First-principles data

ThCu2Ge2 [I4/mmm] by the RPA on the volume (on r2SCAN's orbitals) → volume by the RPA 17.33 Å³ per atom